DFT results

compound, space group, functional, nearest-neighbour Np–F distance [Å], nearest-neighbour Na–F distance [Å]
F₈NaNp₂, P1̄, r2SCAN+U, 2.29, 2.32